Calculated properties

Formula & Symmetry & Case & Method & Remark & Result \\
\hline
tetragonal nickel(II) aluminate & I4$_1$/amd, #141 & Sc replacing Al ($\mathrm{Sc_{Al}}$), site fraction 1/8 & LDA+SOC & - & density of states N(E) averaged over approximately E$_F$ ± 0.4 eV 0.447 states/eV per atom; net μ$_{spin}$ per cell 7.981 μB; largest local spin magnetic moment μ$_{spin}$ 1.537 μB; maximum absolute local orbital moment 0.303 μB \\
MgInF3 & Pm-3m & - & DFT-HSE06 & - & HSE06 hole DOS mass 3.03 m0; N$_v$*K* for holes (HSE06) 3.3; hole mass m$_h$ along the lowest-mass direction with the HSE06 hybrid functional 1.38 m0; maximum effective mass of holes over all directions with the HSE06 hybrid functional 1.38 m0; assured hole complexity factor calculated with the HSE06 hybrid functional 3.3; assured m*$_{DOS}$,h (HSE06) 3.03 m0 \\
CrSi2-type NbGe$_2$(10$\bar{1}$0) deposited on cubic CsCl(110) & - & - & r²SCAN+rVV10 & - & minimum interfacial distance 2.57 Å; interface dipole potential step ΔV 1.74 eV \\
monoclinic Br$_3$FHg$_2$ & C2/m, #12 & - & r²SCAN+rVV10 & - & Hg 5d orbital occupancy per atom 9.9; occupied Hg 5d band center relative to the valence band maximum -5.35 eV; Br 4p orbital occupancy per atom 5.5; occupied Br 4p band center relative to the valence band maximum -1.51 eV; F 2p orbital occupancy per atom 5.7; occupied F 2p band center relative to the valence band maximum -2.75 eV \\
cubic ScPt$_3$(111) deposited on orthorhombic AlGaN$_2$(100) [wurtzite (11-20)] & - & - & r²SCAN+rVV10 & - & minimum interfacial distance 2.14 Å; interface dipole potential step ΔV 0.450 eV \\
RbNbF6 & R-3 & - & DFT-r2SCAN & - & energy above the hull (EAH) 0.0 meV/atom; crystal binding energy relative to isolated atoms 4.97 eV atom⁻¹; density 3.75 g cm⁻³ \\
monoclinic Au$_3$BiO$_6$ & C2/m, #12 & 300 K & DFT-r2SCAN & - & phonon thermal conductivity along the a axis 3.4 W/(m K); lattice thermal conductivity along [010] 4.9 W/(m K); c-axis phonon thermal conductivity k$_{ph}$ 2.2 W/(m K) \\
tetragonal BeMgS$_2$(102) surface & I$\bar{4}$2d, #122 & terminated by S over Mg$_2$Be$_2$S$_2$, from the bulk band edges & DFT-r2SCAN & - & E$_{vac}$ − E$_{CBM}$ 3.00 eV \\
monoclinic CoNi$_3$Zn & P2$_1$/m, #11 & - & r²SCAN + spin-orbit coupling & - & spin magnetization 0.72 T \\
erniggliite (As$_2$S$_6$SnTl$_2$) & - & - & r²SCAN + spin-orbit coupling & The undoped crystal's own electrons and holes change the coefficient by 10 μV/K or more up to 10¹⁸ per cm³ at 900 K, and the second set's often at heavier doping and lower temperature too. Those values hang on the gap, and on giving electrons and holes the same relaxation time. r2SCAN usually makes a gap too narrow. HSE06 gives these bands a gap of 1.64 eV & undoped conductivity σ divided by scattering time τ at 900 K 0.0053 ×10¹⁸ per Ω m s \\
MgCo2Ga & P4/mmm & - & DFT-r2SCAN & - & absorptive part of the interband relative permittivity at 3 eV 11; absorptive part of the interband relative permittivity at 5 eV 13 \\
orthorhombic Sn$_3$V$_{12}$W & Pmmm, #47 & - & DFT-r2SCAN & - & electric field gradient V$_{zz}$ at W -5.86 ×10²¹ V/m²; electric field gradient asymmetry η at the tungsten nucleus 0.39 \\